Simulation summary

When the Pb(111)–Al2O3(100) (β-gallia structure) interface is calculated with r2SCAN+rVV10 with HSE06 band edges, the n-type Schottky barrier height is 2.47 eV.

We ran r2SCAN+rVV10 with HSE06 band edges on orthorhombic Nb5B6(010)/tetragonal LuVO4(110) (remark: this method failed a lab check: a barrier's change between two metals on one substrate) and found that its n-type Schottky barrier height is 0.484 eV and its p-type Schottky barrier height is 3.94 eV.